Computed values

We ran DFT-HSE06 on monoclinic C$_8$H$_{12}$N$_2$O$_3$ in #4 and found that its computed bandgap is 6.1 eV. We ran DFT-r2SCAN on orthorhombic YAuSi in #71 and found that its interband part of Im ε(ω) at a photon energy of 0.5 eV is 33, its interband part of Im ε(ω) at a photon energy of 0.75 eV is 25, its interband part of Im ε(ω) at a photon energy of 1 eV is 23, its interband part of Im ε(ω) at a photon energy of 1.25 eV is 23, its interband part of Im ε(ω) at a photon energy of 1.5 eV is 22 and its interband part of Im ε(ω) at a photon energy of 2 eV is 19. When K4NaPu3O12 in Im-3m is calculated with r2SCAN shifted to the HSE06 gap, the α at 589 nm (direct transitions only) is 0.00 per μm and the theoretical maximum power conversion efficiency of a 0.5 μm thick solar cell from direct absorption is 9.1 %. We ran r2SCAN+U+rVV10 on (NH4)2Ni(SO4)2·6H2O in P21/c and found that its energy separation between the spin-up and spin-down valence band maxima is 0.34 eV and its spin splitting between the conduction band edges is 0.30 eV. When Ba2Mo2N5 in C2/m is calculated with DFT-r2SCAN, the atomic volume is 17 Å^3/atom. We ran DFT-r2SCAN on orthorhombic CuPdScO$_4$ in #74 and found that its elastic constant C$_{11}$ is 243 GPa, its elastic constant C$_{12}$ is 113 GPa, its elastic constant C$_{13}$ is 137 GPa, its elastic constant C$_{22}$ is 269 GPa, its elastic constant C$_{23}$ is 130 GPa and its elastic constant C$_{33}$ is 195 GPa. When a zinc antisite on the silver site ($\mathrm{Zn_{Ag}}$) in tetragonal AZTS in #121 is calculated with r2SCAN with HSE06 band edges (remark: further charges may be stable), the unpaired electron count at charge +1 is 0.00 and the unpaired electron count at charge 0 is 1. When monoclinic YSc$_5$N$_6$ in #12 is calculated with DFT-r2SCAN, the bulk modulus is 203 GPa. When tetragonal SrCa$_2$B$_{18}$ in #123 is calculated with DFT-r2SCAN, the strontium electric field gradient (V$_{zz}$) is 0.04 ×10²¹ V/m², the Sr quadrupolar asymmetry parameter η$_Q$ is 0.00, the unsigned quadrupole coupling constant (QCC) of Sr is 0.313 MHz, the highest pure quadrupole resonance frequency of strontium is 0.052 MHz and the calcium electric field gradient (V$_{zz}$) is -0.01 ×10²¹ V/m². We ran DFT-r2SCAN on orthorhombic MnFe$_8$Pd$_2$Ni in #25 (uniaxial [001] strain of +2.4%) and found that its net spin moment is 2.3 μB per atom. When trigonal MgCd$_5$S$_2$Te$_4$ in #156 (external pressure of 6 GPa) is calculated with r2SCAN+D3(BJ)-ATM, the computed E$_g$^dir is 0.713 eV. When monoclinic Ba$_2$PtSiO$_6$ in #14 is calculated with DFT-r2SCAN, the ρ$_{calc}$ is 6.57 g/cm3, the E$_{compound}$ − E$_{competing}$ phases is 32 meV atom⁻¹ and the cohesive energy is 5.61 eV per atom. When monoclinic FeCo$_2$Pt$_6$Ni$_3$ in #12 is calculated with DFT-PBEsol, the enthalpy of mixing ΔH$_{mix}$ from the P4/mmm end members FePt$_2$Ni and CoPt$_2$Ni is 3.671 meV atom⁻¹, the polycrystalline Poisson's ratio ν (Hill average) is 0.304, the longitudinal sound velocity v$_l$ (polycrystalline) is 4.964 km/s, the isotropic aggregate V$_S$ is 2.633 km/s and the θ$_D$ from elastic constants is 372.4 K. When non-crystalline ZrO$_2$-Bi$_2$O$_3$ (32.5 mol% Bi$_2$O$_3$, balance ZrO$_2$) is calculated with r2SCAN+rVV10 (remark: a learned potential made the glass), the average BEC of Bi is 4.05 e, the average BEC of O is -2.63 e and the average BEC of Zr is 5.19 e. We ran DFT (LDA) on rhombohedral Nb$_2$Cd$_3$Ir$_3$ in #166 (1:1 superlattice) and found that its atomic volume is 16 Å^3/atom. When trigonal Ba$_3$SrMg$_8$ in #156 is calculated with DFT-r2SCAN, the atomic volume is 33 Å^3/atom. When ZnAl3ZrN5 in P63mc is calculated with DFT-HSE06, the BTE-calculated a-axis lattice thermal conductivity κ$_L$ at T = 300 K at the HSE06 level is 39.53 W/(m K), the lattice thermal conductivity κ$_b$ at 300 K from HSE06 BTE calculations is 39.53 W/(m K), the phonon thermal conductivity along c at 300 K from Boltzmann transport calculations with the HSE06 hybrid functional is 13.18 W/(m K), the cutoff MFP giving half of the total lattice thermal conductivity at 300 K by the BTE with the HSE06 hybrid functional is 41.4 nm, the mean phonon thermal conductivity κ$_{ph}$ at 300 K for isotopically pure material (Boltzmann transport, HSE06) is 31.63 W/(m K) and the τ$_{4ph}$⁻¹/τ$_{tot}$⁻¹ for heat-carrying phonons at T = 300 K (HSE06, Boltzmann equation) is 5.2 %. When orthorhombic Cs$_2$CuCl$_3$F in #71 is calculated with r2SCAN+rVV10 shifted to the HSE06 gap, the computed E$_{onset}$ − E$_g$ is 0.08 eV, the E$_{onset}$ (direct absorption, α = 10/μm) is 3.04 eV, the α at 589 nm (direct transitions only) is 0.00 per μm and the theoretical maximum power conversion efficiency of a 0.5 μm thick solar cell from direct absorption is 4.4 %. We ran DFT-HSE06 on In on Hf's site next to Ti on Hf's site in monoclinic HfO2 in P21/c (remark: the host may rearrange around In_Hf–Ti_Hf(+1)) and found that its (+1/0) thermodynamic transition level above the valence band edge is 0.41 eV and its (+1/0) thermodynamic transition level below the conduction band edge is 5.28 eV. When a sheet of InAlS3 in C2/m (1 layer) is calculated with DFT (LDA), the cleavage energy E$_{cl}$ is 0.2 J m-2. When a nitrogen vacancy defect ($\mathrm{Vac_{N}}$) in orthorhombic Mg$_2$GeSiN$_4$ in #31 (site at 0 0.64 0.65, multiplicity 2, Wyckoff letter a) is calculated with DFT-HSE06 (remark: further charges may be stable), the (+2/+1) thermodynamic transition level above the valence band edge is 0.19 eV, the (+2/+1) thermodynamic transition level below the conduction band edge is 3.78 eV, the (+1/0) thermodynamic transition level above the valence band edge is 2.91 eV, the (+1/0) thermodynamic transition level below the conduction band edge is 1.06 eV, the (0/−1) thermodynamic transition level above the valence band edge is 3.32 eV and the (0/−1) thermodynamic transition level below the conduction band edge is 0.65 eV. We ran DFT-r2SCAN on monoclinic K$_2$CdP$_2$O$_7$ in #15 (at a temperature of 300 K) and found that its upper cut-off frequency enclosing 50% of the integrated spectral thermal conductivity κ(ω) for 100 nm grains is 64 cm^-1 and its upper cut-off frequency enclosing 90% of the integrated spectral thermal conductivity κ(ω) for 100 nm grains is 515 cm^-1. When tetragonal YTaFe in #129 is calculated with DFT-r2SCAN, the iron electric field gradient (V$_{zz}$) is 4.66 ×10²¹ V/m² and the Fe quadrupolar asymmetry parameter η$_Q$ is 0.00. We ran r2SCAN+rVV10 on La3Te5 in P63/mcm and found that its bare conduction-electron plasma energy E$_p$ is 2.86 eV, its unscreened plasma energy (minimum over polarisation directions) is 0.22 eV, its lowest plasmon energy ħω_pl is 1.32 eV, its onset of interband transitions is 1.31 eV, its spectral width of the transmission window above the plasmon is 0.00 eV and its fraction of incident sunlight absorbed by an opaque specimen is 62 %. When LaI3 in Cmcm (at 300 K) is calculated with r2SCAN+rVV10, the upper cut-off frequency enclosing 50% of the integrated spectral thermal conductivity κ(ω) for 100 nm grains is 39 cm^-1 and the upper cut-off frequency enclosing 90% of the integrated spectral thermal conductivity κ(ω) for 100 nm grains is 105 cm^-1. When monoclinic Sn$_2$WO$_5$ in #14 is calculated with r2SCAN + spin-orbit coupling, the magnitude of the valence-band spin splitting is 0.00 meV, the linear-in-k valence-band spin-splitting parameter is 0.00 eV Å, the energy separation of the spin-split conduction bands is 0.00 meV and the SOC-induced spin-splitting parameter α (conduction band) is 0.00 eV Å. When monoclinic Bi$_2$Ge$_3$S$_6$ in #12 is calculated with DFT-r2SCAN, the energy above the ground-state hull is 99 meV atom⁻¹, the cohesive energy is 3.34 eV per atom, the ρ$_{calc}$ is 5.16 g/cm3 and the formation energy per atom including spin-orbit coupling is -0.202 eV per atom. When monoclinic Tl$_2$Dy$_2$ZrSe$_6$ in #12 is calculated with DFT-HSE06 (remark: 4f levels left out), the computed minimum direct energy gap is 2.11 eV, the computed energy gap including spin-orbit interaction is 1.43 eV and the computed smallest direct gap including spin–orbit coupling (SOC) is 2.04 eV. We ran r2SCAN+rVV10 on rhombohedral PaOBrCl in #160 and found that its fraction of incident sunlight absorbed by an opaque specimen is 78 %, its daylight transmittance of a 10 nm film is 97 %, its width of the photon-energy range with hyperbolic dispersion is 0.26 eV and its ⟨ε$_2$^inter⟩ (800–2500 nm) is 7.1. When the complex formed by fluorine substituting for oxygen and an yttrium vacancy defect ($\mathrm{F_{O}}$–$\mathrm{Vac_{Y}}$) in C-type yttrium sesquioxide is calculated with DFT-HSE06 (remark: the host may rearrange around F_O–v_Y(+2)), the total magnetization for charge state q = +2 is 2 μB. We ran r2SCAN+rVV10 on tetragonal SnSiSe$_4$ in #112 and found that its in-plane electron effective mass m*$_{ab}$ is 0.20 m_e and its electron effective mass along the c axis is 0.19 m_e. We ran DFT-PBEsol on trigonal RbNaAg$_2$Te$_2$ in #164 and found that its lowest q = 0 optical phonon frequency ν$_{opt}$ (minus sign if imaginary) is 32.05 cm^-1.